{"formula": "Ag3ZnF7", "sg": "Cm", "xc": "DFT (r2SCAN)", "Curie Weiss temperature [K]": -72}
{"formula": "Cu2FeGeS4", "sg": "I-4", "xc": "DFT (r2SCAN)", "Curie Weiss temperature [K]": -117}
{"formula": "KMnInBr4", "sg": "P21/m", "xc": "r2SCAN+U+rVV10", "Curie Weiss temperature [K]": -5.1}
{"formula": "BiPtCr2O8", "sg": "Cmmm", "xc": "DFT (r2SCAN)", "Curie Weiss temperature [K]": 310}
{"formula": "MnMoN2", "sg": "P63/mmc", "xc": "DFT (r2SCAN)", "Curie Weiss temperature [K]": -921}
{"formula": "Cd5V3O(PO4)6", "sg": "C2/c", "xc": "r2SCAN+U", "Curie Weiss temperature [K]": -0.78}
{"formula": "AuCrS4", "sg": "P2/m", "xc": "DFT (r2SCAN)", "Curie Weiss temperature [K]": -74, "fastest magnon speed [km/s]": 18, "slowest magnon speed [km/s]": 13}
{"formula": "ScTi2In4", "sg": "I4/mmm", "xc": "DFT (r2SCAN)", "Curie Weiss temperature [K]": 285}
{"formula": "Sr6MnIn(BO3)6", "sg": "P-1", "xc": "r2SCAN+U", "Curie Weiss temperature [K]": -0.75}
{"formula": "SrGdAgS3", "sg": "C2/m", "xc": "DFT (r2SCAN)", "Curie Weiss temperature [K]": -10}
{"formula": "NaZnFe2(PO4)3", "sg": "P212121", "xc": "r2SCAN+U", "Curie Weiss temperature [K]": -64}
{"formula": "Fe3OF7", "sg": "Cc", "xc": "r2SCAN+U", "Curie Weiss temperature [K]": -130}
{"formula": "BaCoSb2", "sg": "Cmcm", "xc": "DFT (r2SCAN)", "remark": "With all its spins parallel, the crystal lies 38 meV per spin above this order in r2SCAN+rVV10, which is far less than in the model. So its spins don't follow the model, and none of these values can be relied on", "Curie Weiss temperature [K]": -341}
{"formula": "MnSc2VO6", "sg": "P1", "xc": "r2SCAN+U", "Curie Weiss temperature [K]": 16}
{"formula": "CsRe(PO4)2", "sg": "P-3", "xc": "DFT (r2SCAN)", "Curie Weiss temperature [K]": -5.5}
{"formula": "BaTiIrO6", "sg": "P312", "xc": "DFT (r2SCAN)", "Curie Weiss temperature [K]": -151}